{"formula": "o-HfO2", "sg": "Pca2_1", "case": "magnesium–tantalum defect pair (Mg_Hf–Ta_Hf)", "xc": "HSE06", "remark": "the host may rearrange around Mg_Hf–Ta_Hf(+2); the host may rearrange around Mg_Hf–Ta_Hf(+1); a lower state of Mg_Hf–Ta_Hf(+2) may be missing", "transition level above valence band (+2/+1) [eV]": 0.62, "transition level below conduction band (+2/+1) [eV]": 5.47}
{"formula": "Li3P7", "sg": "P2_12_12_1", "case": "germanium at the phosphorus position, Wyckoff position 4a (0.03, 0.94, 0.57)", "xc": "DD-RSH-CAM", "remark": "further charges may be stable", "transition level above valence band (0/-1) [eV]": 0.62, "transition level below conduction band (0/-1) [eV]": 2.26}